Simulation summary

When HfRuCoAl (F-43m) is calculated with PBEsol+DMFT, the γ is 0.664 mJ/(mol K²).
When amorphous Ge48In13Se27Te12 is calculated with r²SCAN+rVV10 (remark: a learned potential made the glass), the phonon contribution to the entropy at 300 K is 4.93 k_B per atom and the ZPE is 25.4 meV/atom.
We ran r²SCAN+rVV10 on tetragonal BaCdSb2 (barium cadmium antimonide) (I4/mmm, no. 139) and found that its formation energy relative to the convex hull is 16 meV/atom, its cohesive energy (E_coh) is 3.05 eV per atom, its N(E_F) is 0.15 per eV per atom, its bare linear specific-heat coefficient γ_b is 1.40 mJ/(mol K²), its density ρ is 6.45 g/cm^3 and its SOC-corrected formation energy is -0.767 eV per atom. In the lab, it shows a density of 6.56 g/cm³ (SrZnBi2 type, single crystal, X-ray density, X-ray diffraction).
We ran r²SCAN on monoclinic La4Ga2Ge5 (lanthanum gallium germanide) (P2/m, no. 10) and found that its formation energy relative to the convex hull is 35 meV/atom, its cohesive energy (E_coh) is 4.54 eV per atom, its N(E_F) is 0.34 per eV per atom, its bare linear specific-heat coefficient γ_b is 8.8 mJ/(mol K²) and its density ρ is 6.52 g/cm^3.
When Ta3CoGa2C (Fd-3m) is calculated with r²SCAN, the formation energy relative to the convex hull is 0.0 meV/atom, the cohesive energy (E_coh) is 6.52 eV per atom, the N(E_F) is 0.37 per eV per atom, the bare linear specific-heat coefficient γ_b is 6.02 mJ/(mol K²), the density ρ is 13.15 g/cm^3 and the SOC-corrected formation energy is -0.540 eV per atom.
When monoclinic AlInV2O8 (aluminum indium vanadium oxide) (C2/m, no. 12) is calculated with PBEsol, the mean electronic dielectric constant ε_∞ is 4.178, the average linear CTE at 300 K is 5.153 ×10⁻⁶ K⁻¹, the overall Grueneisen parameter (T = 300 K) is 0.576, the heat capacity C_p at 300 K is 214.6 J/(mol K), the entropy at 298.15 K is 203.2 J/(mol K) and the directionally averaged long-wavelength refractive index is 2.044.
We ran r²SCAN+rVV10 on MgCdTe2 (Pm) and found that its vib. entropy (50 K) is 35.6 J/(mol K), its vib. entropy (100 K) is 77.2 J/(mol K), its vib. entropy (200 K) is 134.8 J/(mol K), its vib. entropy (298 K) is 172.4 J/(mol K), its vib. entropy (600 K) is 240.4 J/(mol K) and its vib. entropy (1000 K) is 291.2 J/(mol K).
We ran PBEsol+DMFT on tetragonal intermetallic CoNiHg2 (P4/mmm, no. 123) (remark: not the ground state) and found that its γ is 47.40 mJ/(mol K²).
When orthorhombic CuGaTeS (I2_12_12_1, no. 24) is calculated with r²SCAN, the vib. entropy (50 K) is 19.2 J/(mol K), the vib. entropy (100 K) is 52.4 J/(mol K), the vib. entropy (200 K) is 105.6 J/(mol K), the vib. entropy (298 K) is 142.0 J/(mol K), the vib. entropy (600 K) is 209.2 J/(mol K) and the vib. entropy (1000 K) is 259.6 J/(mol K).
We ran PBEsol+DMFT at 600 K with a fixed double counting on Hg2CuTi-type Ti2FeAl (double counting: fixed, bands: pbesol, kelvin: 600) and found that its minimum of the magnetic-ion character at the VBM and at the CBM (DMFT, 0 if gapless or if the gap is set by a wide band) is 0.00 % and its electronic heat capacity coefficient by DMFT is 28 mJ/(mol K²).
When NbRuGe (Pnma) is calculated with r²SCAN, the formation energy relative to the convex hull is 12 meV/atom, the cohesive energy (E_coh) is 6.00 eV per atom, the N(E_F) is 0.73 per eV per atom, the bare linear specific-heat coefficient γ_b is 5.16 mJ/(mol K²) and the density ρ is 9.54 g/cm^3.
We ran r²SCAN+rVV10 on AtCl3 (Cmc21) and found that its isochoric heat capacity C_V at T = 50 K is 47.2 J/(mol K), its isochoric heat capacity C_V at T = 100 K is 72.4 J/(mol K), its isochoric heat capacity C_V at T = 200 K is 90.0 J/(mol K), its isochoric heat capacity C_V at T = 298 K is 94.8 J/(mol K), its isochoric heat capacity C_V at T = 600 K is 98.4 J/(mol K) and its isochoric heat capacity C_V at T = 1000 K is 99.2 J/(mol K).
When tetragonal TiNi6Ge (titanium nickel germanide) (P4/mmm, no. 123) is calculated with r²SCAN, the formation energy relative to the convex hull is 20 meV/atom, the cohesive energy (E_coh) is 4.90 eV per atom, the N(E_F) is 0.33 per eV per atom, the bare linear specific-heat coefficient γ_b is 6.16 mJ/(mol K²) and the density ρ is 8.76 g/cm^3.
We ran r²SCAN on orthorhombic Pd2Sn and found that its isochoric heat capacity C_V at T = 50 K is 33.0 J/(mol K), its isochoric heat capacity C_V at T = 100 K is 57.6 J/(mol K), its isochoric heat capacity C_V at T = 200 K is 69.6 J/(mol K), its isochoric heat capacity C_V at T = 298 K is 72.6 J/(mol K), its isochoric heat capacity C_V at T = 600 K is 74.1 J/(mol K) and its isochoric heat capacity C_V at T = 1000 K is 74.7 J/(mol K).
We ran r²SCAN on AgCuSc2O4 (P-6m2) and found that its isochoric heat capacity C_V at T = 50 K is 34.4 J/(mol K), its isochoric heat capacity C_V at T = 100 K is 70.4 J/(mol K), its isochoric heat capacity C_V at T = 200 K is 128.0 J/(mol K), its isochoric heat capacity C_V at T = 298 K is 158.4 J/(mol K), its isochoric heat capacity C_V at T = 600 K is 187.2 J/(mol K) and its isochoric heat capacity C_V at T = 1000 K is 195.2 J/(mol K).
We ran r²SCAN on Sc3ZrPt12 (P4/mmm) and found that its formation energy relative to the convex hull is 0.0 meV/atom, its cohesive energy (E_coh) is 6.50 eV per atom, its N(E_F) is 0.59 per eV per atom, its bare linear specific-heat coefficient γ_b is 22.2 mJ/(mol K²), its density ρ is 16.79 g/cm^3 and its SOC-corrected formation energy is -1.094 eV per atom.
We ran r²SCAN on orthorhombic NdGeSi (Imma, no. 74) and found that its formation energy relative to the convex hull is 56 meV/atom, its N(E_F) is 0.35 per eV per atom, its bare linear specific-heat coefficient γ_b is 2.49 mJ/(mol K²) and its density ρ is 6.21 g/cm^3.
We ran r²SCAN+rVV10 on Sr5As4 (Cmce) and found that its vib. entropy (50 K) is 50.4 J/(mol K), its vib. entropy (100 K) is 147.6 J/(mol K), its vib. entropy (200 K) is 283.5 J/(mol K), its vib. entropy (298 K) is 369.0 J/(mol K), its vib. entropy (600 K) is 523.8 J/(mol K) and its vib. entropy (1000 K) is 638.1 J/(mol K).
When tetragonal intermetallic MgZr2Pd2 (P4/mbm, no. 127) is calculated with r²SCAN, the formation energy relative to the convex hull is 0.0 meV/atom, the cohesive energy (E_coh) is 4.85 eV per atom, the N(E_F) is 0.57 per eV per atom, the bare linear specific-heat coefficient γ_b is 6.75 mJ/(mol K²) and the density ρ is 7.20 g/cm^3.
When tetragonal intermetallic Rh2InSn (P4/mmm, no. 123) is calculated with PBEsol+DMFT, the γ is 4.904 mJ/(mol K²).
When tetragonal intermetallic LaAuGa3 (I4mm, no. 107) is calculated with r²SCAN, the formation energy relative to the convex hull is 0.0 meV/atom, the cohesive energy (E_coh) is 3.90 eV per atom, the N(E_F) is 0.26 per eV per atom, the bare linear specific-heat coefficient γ_b is 3.10 mJ/(mol K²), the density ρ is 8.81 g/cm^3 and the SOC-corrected formation energy is -0.746 eV per atom.
When Zr3SnO8 (Immm) is calculated with r²SCAN, the average linear CTE at 300 K is 2.942 ×10⁻⁶ K⁻¹, the overall Grueneisen parameter (T = 300 K) is 0.735, the heat capacity C_p at 300 K is 230.2 J/(mol K) and the entropy at 298.15 K is 221.2 J/(mol K).
When Ba8PtO2 (C2/m) is calculated with r²SCAN+rVV10, the formation energy relative to the convex hull is 27 meV/atom, the cohesive energy (E_coh) is 3.89 eV per atom, the N(E_F) is 0.61 per eV per atom, the bare linear specific-heat coefficient γ_b is 15.8 mJ/(mol K²), the density ρ is 4.08 g/cm^3 and the SOC-corrected formation energy is -1.186 eV per atom.
We ran r²SCAN on Zr7S12 (P-1) and found that its formation energy relative to the convex hull is 10 meV/atom, its cohesive energy (E_coh) is 5.79 eV per atom, its N(E_F) is 0.34 per eV per atom, its bare linear specific-heat coefficient γ_b is 15.2 mJ/(mol K²) and its density ρ is 4.05 g/cm^3.